Calculated properties

1. alpha-molybdenum digermanide (MoGe2): r²SCAN vibrational entropy at 50 K 3.6 J/(mol K), vibrational entropy at 100 K 20.7 J/(mol K), vibrational entropy at 200 K 56.7 J/(mol K), vibrational entropy at 298 K 83.1 J/(mol K), vibrational entropy at 600 K 133.2 J/(mol K), vibrational entropy at 1000 K 171.0 J/(mol K)
2. CuTiSb in No. 139: PBEsol+DMFT linear specific heat coefficient γ 4.611 mJ/(mol K²)
3. IrCo₂ in No. 62: r²SCAN energy above the hull (EAH) 47 meV per atom, atomization energy per atom 5.48 eV per atom, density of states at the Fermi energy 0.88 per eV per atom, bare electronic specific heat coefficient γ 6.21 mJ/(mol K²), crystal density 13.93 g/cm³, energy of formation including the spin-orbit interaction 0.044 eV per atom
4. Rh₂CoScC in No. 123: r²SCAN energy above the hull (EAH) 122 meV per atom, atomization energy per atom 5.85 eV per atom, density of states at the Fermi energy 0.28 per eV per atom, bare electronic specific heat coefficient γ 3.25 mJ/(mol K²), crystal density 8.44 g/cm³
5. GaCu₂Sr in No. 59: r²SCAN energy above the hull (EAH) 16 meV per atom, atomization energy per atom 3.37 eV per atom, density of states at the Fermi energy 0.46 per eV per atom, bare electronic specific heat coefficient γ 4.28 mJ/(mol K²), crystal density 5.73 g/cm³
6. Sc3Ru4Ga in P4/mmm: r²SCAN energy above the hull (EAH) 34 meV per atom, atomization energy per atom 5.52 eV per atom, density of states at the Fermi energy 0.89 per eV per atom, bare electronic specific heat coefficient γ 16.80 mJ/(mol K²), crystal density 8.10 g/cm³
7. Ca3Y4S8 in C2/m: r²SCAN energy above the hull (EAH) 21 meV per atom, atomization energy per atom 5.48 eV per atom, density of states at the Fermi energy 0.23 per eV per atom, bare electronic specific heat coefficient γ 8.2 mJ/(mol K²), crystal density 3.49 g/cm³
8. CdZr in No. 129: r²SCAN energy above the hull (EAH) 10 meV per atom, atomization energy per atom 3.51 eV per atom, density of states at the Fermi energy 0.70 per eV per atom, bare electronic specific heat coefficient γ 3.30 mJ/(mol K²), crystal density 7.75 g/cm³